DFT results

Formula; Symmetry; Functional; ΔH_f [eV atom⁻¹]
AsCuLiP₃; P2₁; r²SCAN+rVV10; -0.27